Calculated properties

intermetallic Sc3NiCu2 in Cmmm, orthorhombic by r²SCAN → unit cell volume (Z = 2) 197.8 Å³
Ba2Ir3O10 in C2/m by r²SCAN → unit cell volume 781.8 Å³, number of atoms in the cell 60
strontium rhodium selenide SrRh2Se4 in Pca21, orthorhombic by r²SCAN → unit cell volume 1242 Å³, number of formula units Z 8, volume per atom 22.18 Å³
indium gold antimonide In3AuSb4 in I-42m, tetragonal by HSE06 → unit-cell volume 537.1 Å³, number of atoms in the cell 16, volume per atom 33.57 Å³
GdFe2Ge2 in I4/mmm by PET-OMat-S (machine-learned potential) → volume of the unit cell (10 atoms) 164.9 Å³
silver zinc sulfide Ag4ZnS3 in Cc, monoclinic by r2SCAN+rVV10 → unit cell volume 618.2 Å³, number of atoms in the cell 32
intermetallic Ta3Ag3Sn2 in P4mm, tetragonal by PET-OMat-S (machine-learned potential) → volume of the conventional unit cell 152.5 Å³, number of formula units Z 1, volume per atom 19.07 Å³
intermetallic Zr5Pb3 in P63/mcm, hexagonal by HSE06 → cell volume (16 atoms) 373.3 Å³
nickel hydride Ni12H in P-3m1, trigonal by r²SCAN → cell volume V 128.4 Å³, number of atoms in the cell 13
barium iridium antimonide BaIr4Sb12 in Im-3, cubic by r²SCAN → cell volume V (Z = 2) 840.8 Å³
cesium sodium lead iodide CsNaPb2I6 in P4/mmm, tetragonal by PET-OMAD-S (machine-learned potential) → cell volume 481.9 Å³, number of atoms in the cell 10
copper chromium telluride CuCrTe2 in P-3m1, trigonal by r²SCAN → cell volume V (4 atoms) 87.04 Å³
Ru2VGe in Fm-3m by vdW-DF-cx → volume of the conventional unit cell 212.0 Å³, number of atoms in the cell 16
wurtzite SiC by PBE+D4 → unit-cell volume 41.04 Å³, number of atoms in the cell 4
intermetallic YHfZn6 in P-6m2, hexagonal by r2SCAN-L → unit-cell volume 135.0 Å³, number of formula units Z 1
potassium aluminum oxide KAl9O14 in P21/c, monoclinic by r²SCAN → volume of the conventional unit cell 518.9 Å³, number of atoms in the cell 48
ScCo6Ge6 in P6/mmm by r²SCAN → volume of the conventional unit cell 166.9 Å³, number of atoms in the cell 13
PbSrCrSnO6 in F-43m, cubic by r²SCAN → volume of the conventional unit cell (40 atoms) 496.4 Å³
LuYIr6B2C2 in P-6m2, hexagonal by SevenNet-l3i5 (machine-learned potential) → cell volume (Z = 1) 159.0 Å³, volume per atom 13.25 Å³
antifluorite Mg2Pb by rVV10 → cell volume V (Z = 4) 336.0 Å³
Zr4Rh4Sb3As in P-43m, cubic by PBEsol → volume of the conventional unit cell 238.3 Å³, number of formula units Z 1
potassium palladium ruthenium oxide K2PdRuO6 in Imma, orthorhombic by r²SCAN → volume of the unit cell 548.4 Å³, number of atoms in the cell 40
lead platinum oxide PbPtO3 in P63, hexagonal by HSE06 → conventional cell volume 162.3 Å³, number of atoms in the cell 10
MgSiO3 in C2/m, monoclinic by rigid-ion Morse (force field) → cell volume 203.1 Å³, number of formula units Z 4, volume per atom 10.15 Å³